Computed values

Task: estimate the HSE result for rubidium hexafluoroscandate (No. 148).
Answer: computed energy gap 8.52 eV

Task: estimate the G0W0@r²SCAN result for Mg2Ga2Se5 (No. 164).
Answer: minimum direct gap from r²SCAN-based G₀W₀ 1.98 eV and ΔE_g (direct minus fundamental, G0W0 from r²SCAN) 0.00 eV

Task: estimate the r²SCAN result for WTaGe2Si2 (No. 99).
Answer: B_0 192 GPa

Task: estimate the PBE0@PBE result for ordered Si2.5Ge0.5N4 (No. 6) (+3% isotropic strain within the (001) plane).
Answer: computed smallest direct gap 5.957 eV